compound & symmetry & theory & remark & result \\
\hline
NbPO$_{5}$ (niobium oxide phosphate) & Cc, monoclinic & PBE & doubtful: the cell's symmetry or starting geometry may have kept it from a lower structure & cell volume 336.0 Å³; number of atoms in the cell 28 \\
W2Ta & Cmcm & r²SCAN & - & cell volume (12 atoms) 197.9 Å³; volume per atom 16.49 Å³ \\
Zr$_{4}$SnSe$_{10}$ & C2/m, monoclinic & HSE06+D3 & - & cell volume 787.0 Å³; number of formula units Z 2; volume per atom 26.23 Å³ \\
LiBiO$_{3}$ (lithium bismuthate) & R$\bar{3}$c, rhombohedral & RPBE+D3 & - & cell volume (hexagonal axes, Z = 6) 372.0 Å³ \\
LiNi$_{2}$P$_{2}$ & I4/mmm, tetragonal & r²SCAN & - & cell volume 127.4 Å³; number of formula units Z 2; volume per atom 12.74 Å³ \\
LiCaLaHf₃O₉ & P3m1 & PBE & - & cell volume 212.7 Å³; number of formula units Z 1 \\
Ba$_{2}$ScBiO$_{6}$ & Fm$\bar{3}$m, cubic & LDA & - & cell volume (Z = 4) 574.1 Å³ \\
ordered HgBe$_{2}$Se$_{1.5}$Te$_{1.5}$ & P3m1, trigonal & SG4 & - & cell volume 276.2 Å³; number of atoms in the cell 12 \\
Cs$_{2}$SnCl$_{5}$I & I4mm, tetragonal & r²SCAN & - & cell volume 628.2 Å³; number of atoms in the cell 18 \\
La2LiCuZn4 & Amm2 & r²SCAN & - & cell volume 311.6 Å³; number of formula units Z 2 \\
Ti & P6/mmm & MEAM (force field) & - & cell volume 53.24 Å³; number of atoms in the cell 3 \\
PbSnS$_{2}$ & R$\bar{3}$m, rhombohedral & PBE & - & cell volume (hexagonal axes) 311.2 Å³; number of formula units Z 3 \\
WS$_{2}$ (tungsten disulphide) & R$\bar{3}$m, rhombohedral & GFN1-xTB (tight binding) & - & cell volume (hexagonal axes) 148.2 Å³; number of formula units Z 3; volume per atom 16.46 Å³ \\
MgSn$_{3}$S$_{2}$Se$_{2}$ & R$\bar{3}$m, rhombohedral & r²SCAN & - & cell volume (hexagonal axes) 583.2 Å³; number of formula units Z 3 \\
Re (rhenium) & Fm$\bar{3}$m, cubic & PBEsol & - & cell volume (4 atoms) 58.41 Å³; volume per atom 14.60 Å³ \\
Cs$_{4}$BeP$_{2}$ & R$\bar{3}$m, rhombohedral & r²SCAN+D3(BJ)-ATM & - & cell volume (hexagonal axes) 840.8 Å³; number of formula units Z 3 \\
CsNiRuBr$_{6}$ & P312, trigonal & r²SCAN+U+rVV10 & - & cell volume (Z = 1) 300.3 Å³ \\
K$_{2}$V$_{4}$O$_{9}$ & I$\bar{4}$, tetragonal & r²SCAN+U & - & cell volume 877.8 Å³; number of atoms in the cell 60 \\
Cr(SeO$_{4}$)F & C2/c, monoclinic & r²SCAN+U & - & cell volume 348.6 Å³; number of formula units Z 4 \\
MgAg2GeS4 & I-42m & TM & - & cell volume 352.6 Å³; number of atoms in the cell 16; volume per atom 22.04 Å³ \\
Y4SnSiS2 & I-4m2 & r²SCAN & - & cell volume (16 atoms) 394.4 Å³; volume per atom 24.65 Å³ \\
TiMoPtSi$_{3}$ & Amm2, orthorhombic & PBEsol & - & cell volume (12 atoms) 171.1 Å³ \\
HfNbP & Pnma & r²SCAN & - & cell volume 200.8 Å³; number of formula units Z 4; volume per atom 16.73 Å³ \\
TaNiGa & I4mm, tetragonal & r²SCAN+rVV10 & - & cell volume (6 atoms) 82.87 Å³ \\
CsNaLi6Si8O20 & P-1 & r²SCAN+rVV10 & - & cell volume (72 atoms) 946.1 Å³ \\
Ba2InSbSe5 & Cmc21 & LDA & - & cell volume 1028 Å³; number of formula units Z 4 \\
InGe$_{2}$ & C2/m, monoclinic & HISS & doubtful & cell volume (6 atoms) 126.1 Å³; volume per atom 21.02 Å³ \\
ordered Sn$_{0.25}$Si$_{0.75}$Te$_{2}$ & C2, monoclinic & HSE06 & - & cell volume (24 atoms) 872.1 Å³ \\
MnSi$_{2}$ (manganese disilicide) & P4/mmm, tetragonal & rVV10 & - & cell volume 39.53 Å³; number of atoms in the cell 3 \\
Zr$_{5}$NbN$_{6}$ & C2/m, monoclinic & r²SCAN & - & cell volume 283.9 Å³; number of formula units Z 2; volume per atom 11.83 Å³ \\
body-centered cubic metallic lithium & - & MACE-MPA-0 (machine-learned potential) & - & cell volume (2 atoms) 40.34 Å³ \\
CsKPt2O4 & Amm2 & PBEsol & - & cell volume 361.0 Å³; number of formula units Z 2 \\